monoclinic Zr3TeSe5 (Cm) | r²SCAN+rVV10 | unit cell volume 482.6 Å³ | number of atoms in the cell 18 | volume per atom 26.81 Å³
PdCl2 (Pnnm) | SevenNet-0 (machine-learned potential) (remark: doubtful: it relaxed to a cell whose proportions differ from the given one's by over 8%) | cell volume V (Z = 2) 203.9 Å³
orthorhombic CuF2 (Cmce) | r²SCAN+D3(BJ) (remark: not the ground state) | volume of the conventional unit cell (12 atoms) 134.2 Å³ | volume per atom 11.18 Å³
MgAl2O4 spinel (Fd-3m) | revPBE+D3 | unit-cell volume (Z = 8) 532.6 Å³
rhombohedral YCu3Au2 (R3m) | r2SCAN | conventional cell volume (hexagonal axes, Z = 3) 286.2 Å³ | volume per atom 15.90 Å³
trigonal Pt2S3Te (P3m1) | HSE06+D3(BJ) (remark: doubtful: it relaxed to a cell whose proportions differ from the given one's by over 8%) | unit cell volume (6 atoms) 108.7 Å³
calcite-type AlBO3 | r2SCAN | unit-cell volume (hexagonal axes, Z = 6) 237.0 Å³
orthorhombic Lu3TaO7 (C2221) | r²SCANh | unit cell volume 559.2 Å³ | number of atoms in the cell 44 | volume per atom 12.71 Å³
tetragonal CaPt4Be4 (I4/mmm) | r2SCAN | cell volume V 248.6 Å³ | number of atoms in the cell 18 | volume per atom 13.81 Å³
GaInN2 (P-4m2) | PBEsol | unit-cell volume 53.26 Å³ | number of formula units Z 1 | volume per atom 13.32 Å³
trigonal Ca2RhZn6 (P-3m1) | r2SCAN | conventional cell volume (9 atoms) 160.7 Å³ | volume per atom 17.85 Å³
rhombohedral BiScAl2N4 (R-3m) | PET-OMAD-S (machine-learned potential) | unit-cell volume (hexagonal axes) 261.5 Å³ | number of atoms in the cell 24